## ordered LiIn0.5Ga0.5 [F-43m, cubic]
r²SCAN, from the optical spectrum results
plasma frequency ωp of the free electrons: 2.73 eV

## MgAlB4 [P6/mmm, hexagonal]
r²SCAN, from the optical spectrum results
plasma frequency ωp of the free electrons: 6.29 eV

## YBiSe [P4/nmm, tetragonal], wavelength: 633, thickness: 10
PBE, from the optical spectrum results
plasma frequency ωp of the free electrons: 4.91 eV

## CaPd2P2 [I4/mmm, tetragonal]
r²SCAN, from the optical spectrum results
plasma frequency ωp of the free electrons: 5.08 eV

## TaHg2In3Se2 [P-6m2, hexagonal]
r²SCAN+rVV10, from the optical spectrum results
plasma frequency ωp of the free electrons: 4.49 eV

## HfTiNCl2 [P3m1, trigonal]
r²SCAN+rVV10, from the optical spectrum results
plasma frequency ωp of the free electrons: 3.78 eV

## YbRhH3 [Pm-3m, cubic], wavelength: 633, thickness: 10
r²SCAN, from the optical spectrum results
plasma frequency ωp of the free electrons: 4.23 eV

## TlY2Te6 [I4/mmm, tetragonal]
r²SCAN, from the optical spectrum results
plasma frequency ωp of the free electrons: 5.71 eV

## Ba4Nb7O15 [P4/mmm]
r²SCAN, from the optical spectrum results
plasma frequency ωp of the free electrons: 3.37 eV

## Sc3TaC2 [R-3m, rhombohedral]
r²SCAN, from the optical spectrum results
plasma frequency ωp of the free electrons: 3.19 eV

## SrPtBi [Pnma, orthorhombic]
r²SCAN+rVV10, from the optical spectrum results
plasma frequency ωp of the free electrons: 3.08 eV

## ordered LiMgHg0.5Cd2.5 [P2_1/m, monoclinic]
r²SCAN, from the optical spectrum results
plasma frequency ωp of the free electrons: 6.41 eV

## KAlGe [P4/nmm, tetragonal]
r²SCAN+rVV10, from the optical spectrum results
plasma frequency ωp of the free electrons: 1.98 eV

## Pt8Si [Cmmm]
r²SCAN, from the optical spectrum results
plasma frequency ωp of the free electrons: 5.61 eV

## Li6HgBi [R-3m, rhombohedral]
r²SCAN+rVV10, from the optical spectrum results
plasma frequency ωp of the free electrons: 4.89 eV

## In2Te [I4/mmm, tetragonal]
r²SCAN+rVV10, from the optical spectrum results
plasma frequency ωp of the free electrons: 5.47 eV

## klockmannite CuSe [P6_3/mmc, hexagonal]
r²SCAN+rVV10, from the optical spectrum results
plasma frequency ωp of the free electrons: 3.31 eV

## Mg3Hg2Ga [Pmma]
r²SCAN, from the optical spectrum results
plasma frequency ωp of the free electrons: 8.66 eV

## PtZnSn [F-43m, cubic]
r²SCAN, from the optical spectrum results
plasma frequency ωp of the free electrons: 8.10 eV

## Li2ZnIn [F-43m, cubic]
r²SCAN+rVV10, from the optical spectrum results
plasma frequency ωp of the free electrons: 7.14 eV

## BaPtSb [P63/mmc]
r²SCAN+rVV10, from the optical spectrum results
plasma frequency ωp of the free electrons: 4.28 eV

## NbPt2 [Immm, orthorhombic]
r²SCAN, from the optical spectrum results
plasma frequency ωp of the free electrons: 6.35 eV

## Ca2GaGe3 [P63/mmc]
r²SCAN, from the optical spectrum results
plasma frequency ωp of the free electrons: 3.61 eV

## ordered Hf1.5Ti0.5NCl2 [Pm, monoclinic]
r²SCAN+rVV10, from the optical spectrum results
plasma frequency ωp of the free electrons: 3.78 eV